CaYP7O20 [C2/c] | DFT-HSE06 | computed lowest direct bandgap: 7.45 eV | computed band gap in the presence of spin-orbit coupling: 7.41 eV
potassium erbium bismuth telluride K3Er2BiTe6 [C2/m] | r2SCAN+rVV10 (remark: 4f levels left out) | computed lowest direct bandgap: 2.63 eV
rubidium lithium chromium bromide Rb2LiCrBr6 [P-3m1] | DFT-HSE06 | computed lowest direct bandgap: 3.11 eV
GaAlAsP [R3m] | DFT-HSE06 | computed lowest direct bandgap: 2.18 eV
cesium dysprosium erbium telluride Cs3DyEr2Te6 [C2/m] | r2SCAN+rVV10 (remark: 4f levels left out) | computed lowest direct bandgap: 2.14 eV | computed band gap in the presence of spin-orbit coupling: 1.21 eV | computed minimum direct band gap with spin-orbit coupling: 1.96 eV
cadmium beryllium telluride CdBe2Te3 [Cc] | DFT-HSE06 | computed lowest direct bandgap: 2.97 eV
C18H10Cl4N2 [P-1] | DFT-HSE06 | computed lowest direct bandgap: 3.68 eV | computed band gap in the presence of spin-orbit coupling: 3.68 eV
chalcopyrite ZnSiP2 [I-42d] | r2SCAN+rVV10 | computed lowest direct bandgap: 1.49 eV [measured: smallest direct gap 2.96 eV (300 K, electroreflectance)]
Sr5Se7 [P-1] | DFT-HSE06 | computed lowest direct bandgap: 2.60 eV | computed band gap in the presence of spin-orbit coupling: 2.47 eV
calcium iron scandium oxide CaFeScO4 [P21/m] | r2SCAN+U | computed lowest direct bandgap: 2.05 eV
K2HgNpCl6 [R3] | DFT-HSE06 | computed lowest direct bandgap: 2.59 eV
K2AcReO6 [Fm-3m] | DFT-r2SCAN | computed lowest direct bandgap: 2.11 eV | computed band gap in the presence of spin-orbit coupling: 2.06 eV
NaH2PO4·2H2O [P212121] | DFT-HSE06 | computed lowest direct bandgap: 7.24 eV | computed band gap in the presence of spin-orbit coupling: 7.24 eV
La2CdO2S2 [P42/nmc] | DFT-HSE06 | computed lowest direct bandgap: 3.48 eV | computed band gap in the presence of spin-orbit coupling: 3.45 eV
cesium uranium neptunium oxide CsUNpO6 [Imma] | r2SCAN+U | computed lowest direct bandgap: 1.55 eV | computed band gap in the presence of spin-orbit coupling: 1.16 eV
C10H10CuN2O6P2 [P-1] | r2SCAN+rVV10 | computed lowest direct bandgap: 2.07 eV
Ca3Nb4O12F2 [R-3m] | DFT-HSE06 | computed lowest direct bandgap: 4.61 eV | ρ_calc: 4.26 g/cm^3 | formation energy with respect to competing phases: 31 meV atom⁻¹
K2RhTe3O12 [R-3m] | DFT-HSE06 | computed lowest direct bandgap: 1.85 eV
terbium copper telluride Tb7Cu3Te12 [P1] | DFT-HSE06 (remark: 4f levels left out) | computed lowest direct bandgap: 1.67 eV | computed band gap in the presence of spin-orbit coupling: 0.64 eV
Cs2RbTiBr6 [Pmmn] | DFT-HSE06 | computed lowest direct bandgap: 2.55 eV
TaOBr3 [C2/m] | DFT-HSE06 | computed lowest direct bandgap: 3.42 eV | computed band gap in the presence of spin-orbit coupling: 3.27 eV | computed minimum direct band gap with spin-orbit coupling: 3.27 eV
rubidium tin arsenide RbSnAs [P63mc] | r2SCAN+rVV10 | computed lowest direct bandgap: 0.62 eV | computed band gap in the presence of spin-orbit coupling: 0.54 eV
columbite-type NiV2O6 [Pbcn] | DFT-HSE06 | computed lowest direct bandgap: 3.24 eV
barium tin oxide BaSn2O3 [Pca21] | DFT-HSE06 | computed lowest direct bandgap: 1.90 eV | computed band gap in the presence of spin-orbit coupling: 1.86 eV | computed minimum direct band gap with spin-orbit coupling: 1.89 eV